orthorhombic intermetallic Ta2NbWRu2 (Cmmm, no. 65), P = 5 GPa; PBEsol; lowest q = 0 optical phonon frequency ν_opt (minus sign if imaginary): 105.4 1/cm
BaAuS6 (P-1); r²SCAN+rVV10; root-mean-square displacement of Ba along one axis at 0 K: 0.046 angstrom; root-mean-square displacement of Au along one axis at 0 K: 0.036 angstrom; root-mean-square displacement of S along one axis at 0 K: 0.058 angstrom
monoclinic Cu(NH3)2Br (C2/c, no. 15), CB electrons; HSE06+SOC; thermopower S with 1e+18 carriers/cm³ at 300 K: -404 uV/K; thermopower S with 1e+19 carriers/cm³ at 300 K: -214 uV/K; thermopower S with 1e+20 carriers/cm³ at 300 K: -68 uV/K
trigonal strontium palladium platinum germanide SrPdPt2Ge2 (P-3m1, no. 164); r²SCAN; Sr 4d contribution to N(EF) in states per eV per Sr atom: 0.33; Pd 4d contribution to N(EF) in states per eV per Pd atom: 0.31; Pt 5d contribution to N(EF) in states per eV per Pt atom: 0.30; Ge 4s contribution to N(EF) in states per eV per Ge atom: 0.047; Ge 4p contribution to N(EF) in states per eV per Ge atom: 0.42
monoclinic Li2USeS2 (C2/m, no. 12); r²SCAN; calculated band gap of the insulating spin channel: 2.83 eV
orthorhombic Mg3O2Se (Cmcm, no. 63); r²SCAN+rVV10; calculated E_gap: 1.71 eV
tetragonal cesium europium bromide Cs2EuBr4 (I4/mmm, no. 139); r²SCAN+rVV10; Eu–Br nearest-neighbor distance: 2.91 angstrom; Cs–Br nearest-neighbor distance: 3.51 angstrom
orthorhombic strontium manganese palladium oxide Sr4MnPdO8 (Cmmm, no. 65); r²SCAN+U (remark: has imaginary modes); frequency of the most unstable phonon mode: -97 1/cm
orthorhombic NiGe (Pnma); r²SCAN; shear modulus G: 71.2 GPa; Young's modulus: 184 GPa; Poisson's ratio (μ): 0.29; mass density: 8.21 g/cc; bulk modulus under hydrostatic loading: 148 GPa; universal anisotropic index: 1.3
monoclinic intermetallic Ag2Sn5 (C2/m, no. 12); PET-OMat-S (machine-learned potential) (remark: doubtful); enthalpy of formation: 0.05 eV/atom
monoclinic copper nickel chromium oxide CuNiCr2O8(112) surface (C2/m, no. 12), O termination above 2 O, from the bulk band edges; HSE06; surface electron affinity (EA): 5.85 eV
cubic intermetallic Li2CuIn (F-43m, no. 216), constrained to the Li2AgIn lattice; r²SCAN; mean NN distance: 2.830 angstrom; average of the 8 shortest interatomic distances from the Cu site: 2.830 angstrom
monoclinic intermetallic Co4Ni2Ir3 (C2/m, no. 12); r²SCAN; nickel electric field gradient (Vzz): 1.06 ×10²¹ V/m²; modulus of the nickel nuclear quadrupole coupling e²Qq/h: 4.14 MHz; highest zero-field quadrupole resonance frequency of the Ni nuclei: 2.10 MHz
tetragonal Sr6As3O2 (I4/mmm, no. 139); r²SCAN+rVV10; resistivity–mean free path product along the worst axis: 192 ×10⁻¹⁶ Ω m²
gallium fluoride GaF3, (10-10)-oriented film, ≈7-Å-thick layer; PBEsol; cell parameter a: 4.988 angstrom; unit-cell edge length b: 13.12 angstrom; mean NN distance: 1.804 angstrom; geometric thickness (center to center of the outermost atoms): 8.317 angstrom
TiAlN2(001) [rock salt (100)] on a TiRu(110) substrate; r²SCAN+rVV10; work of separation: 3.60 J m-2; shortest nearest-neighbor distance across the interface: 2.50 angstrom; Φ(TiAlN2) − Φ(TiRu): -1.88 eV